DFT results

When ZrFe2Ga (Fm-3m) (at the lattice parameters of TiFe2Ga) is calculated with PBEsol+DMFT (remark: doubtful: a control may not isolate what it is meant to, or may not be quite as described), the electronic heat capacity coefficient γ is 21.624 mJ/(mol K²). When NbMo3 (P4/mmm) is calculated with DFT (r2SCAN), the energy above hull is 1 meV/atom, the cohesive energy is 5.92 eV/atom, the states at Fermi level is 0.45 per eV per atom, the unenhanced Sommerfeld coefficient is 4.20 mJ/(mol K²) and the density is 9.79 g/cm³. We ran DFT (r2SCAN) on Sc3Se (Cmcm) and found that its lowest optical phonon at the zone centre (negative if imaginary) is 108.0 cm⁻¹, its mean linear thermal expansion coefficient at 300 K is 12.05 10⁻⁶/K, its mean Grüneisen parameter at 300 K is 1.398, its heat capacity at constant pressure at 300 K is 97.76 J/(mol K) and its entropy at 298.15 K is 127.96 J/(mol K). When thallium monofluoride (TlF) (Pbcm) is calculated with r2SCAN+rVV10, the vibrational entropy (50 K) is 20.6 J/(mol K), the vibrational entropy (100 K) is 42.2 J/(mol K), the vibrational entropy (200 K) is 71.6 J/(mol K), the vibrational entropy (298 K) is 90.6 J/(mol K), the vibrational entropy (600 K) is 124.6 J/(mol K) and the vibrational entropy (1000 K) is 150.0 J/(mol K). As measured, it has a standard entropy of 22.87 cal/(mol K) (298 K). When Hf3SnC (Cmcm) is calculated with DFT (r2SCAN), the energy above hull is 0.0 meV/atom, the cohesive energy is 6.71 eV/atom, the states at Fermi level is 0.41 per eV per atom, the unenhanced Sommerfeld coefficient is 4.90 mJ/(mol K²), the density is 12.17 g/cm³ and the formation energy with spin-orbit coupling is -0.722 eV/atom. When VSI (P21/m) is calculated with r2SCAN+rVV10, the energy above hull is 43 meV/atom, the cohesive energy is 4.12 eV/atom, the states at Fermi level is 0.27 per eV per atom, the unenhanced Sommerfeld coefficient is 1.89 mJ/(mol K²), the density is 4.56 g/cm³ and the formation energy with spin-orbit coupling is -0.961 eV/atom. When MnP-type IrSi (Pnma) is calculated with r2SCAN, harmonic, at constant volume, the harmonic heat capacity at 298 K by r2SCAN is 43.8 J/(mol K). When BiRhRuO6 (P42nm) is calculated with DFT (r2SCAN), the energy above hull is 80 meV/atom, the cohesive energy is 4.49 eV/atom, the states at Fermi level is 0.10 per eV per atom, the unenhanced Sommerfeld coefficient is 2.16 mJ/(mol K²), the density is 7.97 g/cm³ and the formation energy with spin-orbit coupling is -0.987 eV/atom. When a (001)-oriented Ti6Co5Cu surface (Immm) (thickness t = 6.3 Å) is calculated with PBEsol+DMFT, the electronic heat capacity coefficient γ is 37.16 mJ/(mol K²). We ran PET-OMAD-S (machine-learned potential) on cubic BaNbO3 (external pressure of 15 GPa) and found that its lowest optical phonon at the zone centre (negative if imaginary) is 160.8 cm⁻¹, its mean linear thermal expansion coefficient at 300 K is 4.797 10⁻⁶/K, its mean Grüneisen parameter at 300 K is 1.368, its heat capacity at constant pressure at 300 K is 98.75 J/(mol K) and its entropy at 298.15 K is 101.35 J/(mol K). We ran PET-OMAD-S (machine-learned potential) on Mg4AsPN6 (Cm) and found that its mean linear thermal expansion coefficient at 300 K is 4.386 10⁻⁶/K, its mean Grüneisen parameter at 300 K is 0.760, its heat capacity at constant pressure at 300 K is 202.6 J/(mol K) and its entropy at 298.15 K is 165.4 J/(mol K). When cadmium thioindate (CdIn2S4) (I-4) is calculated with DFT (PBEsol), the lowest optical phonon at the zone centre (negative if imaginary) is 71.07 cm⁻¹, the mean linear thermal expansion coefficient at 300 K is 8.301 10⁻⁶/K, the mean Grüneisen parameter at 300 K is 0.495, the heat capacity at constant pressure at 300 K is 161.07 J/(mol K) and the entropy at 298.15 K is 240.52 J/(mol K). Experimentally, CdIn2S4 (Fd-3m) has a heat capacity of 166.8 J/(mol K) (300 K). Experimentally, CdIn2S4 (spinel, Fd-3m) has a linear thermal expansion coefficient of 8.4 10⁻⁶/K (298 K) and a standard entropy of 242.1 J/(mol K) (298 K, heat capacity integration). When RbTl2PuCl8 (P2/m) is calculated with r2SCAN+rVV10, the energy above hull is 108 meV/atom, the cohesive energy is 3.32 eV/atom, the states at Fermi level is 0.08 per eV per atom, the unenhanced Sommerfeld coefficient is 2.3 mJ/(mol K²), the density is 4.59 g/cm³ and the formation energy with spin-orbit coupling is -1.664 eV/atom. We ran PBEsol+DMFT on the (110) surface of RhNiCuZn (F-43m) (4.1 Å film) and found that its electronic heat capacity coefficient γ is 45.20 mJ/(mol K²). We ran PBEsol+DMFT on K2TiH5 (P4/mmm) and found that its electronic heat capacity coefficient γ is 25.344 mJ/(mol K²). We ran PBEsol+DMFT on ScIr2NiB (P4/mmm) and found that its electronic heat capacity coefficient γ is 1.780 mJ/(mol K²).